r²SCAN+rVV10 run on SnTe2 [I-42d] finished: elastic tensor component C11 = 26.3 GPa, elastic tensor component C12 = 6.6 GPa, elastic tensor component C13 = 17.6 GPa, elastic tensor component C33 = 32.6 GPa, elastic tensor component C44 = 17.8 GPa, elastic tensor component C66 = 12.1 GPa
r²SCAN+rVV10 run on C24H32Br2N4O6 [P-1] finished: enthalpy of formation = -0.28 eV/atom
r²SCAN+rVV10 with HSE06 band edges run on R-3m RbSmSe2(10-14) on P63/mmc MoTe2(0001) (remark: 4f levels left out) finished: valence band offset (RbSmSe2 relative to MoTe2) = -0.0175 eV, conduction band offset (RbSmSe2 relative to MoTe2) = 1.29 eV
r2SCAN meta-GGA run on melilite-type Ba2MgGe2O7 finished: gravimetric heat capacity at constant volume (298 K) = 0.414 J/g·K